Calculated properties

B19 TiAu
functional: r2SCAN
vibrational free energy at 50 K: 25 meV atom⁻¹
vibrational free energy at 100 K: 20 meV atom⁻¹
vibrational free energy at 200 K: -2 meV atom⁻¹
vibrational free energy at 298 K: -36 meV atom⁻¹
vibrational free energy at 600 K: -184 meV atom⁻¹
vibrational free energy at 1000 K: -440 meV atom⁻¹

Rb4SrF6 (R-3c)
functional: r2SCAN
heat of formation: -3.2 eV per atom

green phase BaDy2CuO5
functional: revPBE+D3
static ε_r: 21
measured: static permittivity 14.9 (ceramic, at 10.56 GHz)

Cr5Ge3 (I4/mcm)
functional: r2SCAN
mean phonon frequency ⟨ω⟩ for Cr atoms: 167 1/cm
mean phonon frequency ⟨ω⟩ for Ge atoms: 164 1/cm

F-43m BP (100)/Fm-3m NaF (100)
functional: r2SCAN+rVV10
minimum atom–atom distance between film and substrate: 3.06 Å

Bi6O5F8 (P1)
functional: r2SCAN
average electron effective mass: 0.69 mₑ

BaSrZnTe3 (Pnma)
functional: r2SCAN+rVV10
theoretical lowest direct bandgap including spin-orbit interaction: 1.44 eV

Hf2Pd2InSb (I-42d), (101) surface, ending in HfSb over Pd, from the bulk band edges
functional: HSE06
surface ionization potential: 4.2 eV

R-3 BaSnF6 (11-20)/R-3m LaCuO2 (01-12)
functional: r2SCAN+rVV10
work of separation: 0.552 J/m^2
minimum atom–atom distance between film and substrate: 2.60 Å
interface dipole potential step ΔV: 0.318 eV

V2Au (C2/m)
functional: PBEsol
softest optical mode frequency at q = 0 (negative if unstable): 97.07 1/cm

ordered Ga0.125Al0.875P (P3m1)
functional: PET-OMAD-S (machine-learned potential)
G_VRH: 40.80 GPa
Young's modulus (Voigt–Reuss–Hill average): 104.9 GPa
elastic stiffness constant C11: 140.9 GPa
elastic stiffness constant C12: 59.03 GPa
elastic stiffness constant C13: 42.88 GPa
elastic stiffness constant C33: 162.4 GPa

Zn3SnSe5 (C2221)
functional: r2SCAN+rVV10
mean atomic volume: 25 Å^3/atom